DFT results

Q: What does r2SCAN+rVV10 give for F-43m AlSb(100) on I-42d CdSnAs2(100), fit 3?
A: The interfacial work of separation is 1.86 J/m^2 and the closest atomic contact across the interface is 2.45 Å.

Q: What does r2SCAN with HSE06 band edges give for Tb_Sr in B₂MgO₅Sr (space group P2₁/c, No. 14)?
A: The zero-phonon line (ZPL) for hole capture at q = -1 is 5.03 eV, the reorganization energy for hole capture by the q = -1 defect is 2.13 eV, the avg. phonon energy (h⁺ capture at q = -1) is 97 meV, the HR factor S, lower limit (h⁺ capture, charge state -1) is 21.9, the classical hole capture barrier from the configuration coordinate diagram (initial charge -1) is 0.99 eV and the luminescence band maximum for radiative capture of a hole by the defect with charge -1 is 2.90 eV.

Task: estimate the DFT-r2SCAN result for γ-CuMoO₄.
Answer: vib. free energy (50 K) 69 meV/atom, vib. free energy (100 K) 67 meV/atom, vib. free energy (200 K) 57 meV/atom, vib. free energy (298 K) 40 meV/atom, vib. free energy (600 K) -50 meV/atom and vib. free energy (1000 K) -223 meV/atom

Task: estimate the PET-OMAD-S (machine-learned potential) result for GaHfS (space group P4/nmm, No. 129) (remark: without LO-TO splitting).
Answer: highest optical phonon frequency at Γ 300 cm-1

Task: estimate the HSE06 + spin-orbit coupling result for beta-Si₂Sr (space group I4₁/amd, No. 141).
Answer: thermoelectric power of the undoped crystal parallel to the a axis at room temperature -2 uV/K, thermoelectric power of the undoped crystal parallel to the a axis at 600 K -4 uV/K, thermoelectric power of the undoped crystal parallel to the a axis at 900 K -5 uV/K, intrinsic Seebeck coefficient along the c axis at room temperature 0 uV/K, intrinsic Seebeck coefficient along the c axis at 600 K 0 uV/K and intrinsic Seebeck coefficient along the c axis at 900 K 1 uV/K

Task: estimate the DFT-r2SCAN result for CaO₃Te (space group P2₁, No. 4).
Answer: computed minimum vertical band gap in the presence of SOC 3.58 eV

Task: estimate the DFT-r2SCAN result for CrLa₂O₆ (space group C2/c, No. 15).
Answer: lattice thermal conductivity along the most conductive direction at room temperature (BTE, r2SCAN) 2.64 W m⁻¹ K⁻¹

Q: What does DFT-r2SCAN give for BiRuO4 (space group Pna21)?
A: The mean atomic volume is 12.7 Å³ per atom.